{"compound": "Ta2Se", "space_group": "P4/nmm, no. 129", "method": "r2SCAN+rVV10", "temperature derivative of thermal pressure in the a direction at 300 K [MPa/K]": 3.3, "∂P_b/∂T at constant strain at 300 K [MPa/K]": 3.3, "thermal pressure coefficient along the c axis at 300 K [MPa/K]": 1.6}
{"compound": "Nb7B6C3", "space_group": "Cmmm, no. 65", "method": "DFT (r2SCAN)", "temperature derivative of thermal pressure in the a direction at 300 K [MPa/K]": 4.4, "∂P_b/∂T at constant strain at 300 K [MPa/K]": 5.0, "thermal pressure coefficient along the c axis at 300 K [MPa/K]": 5.3}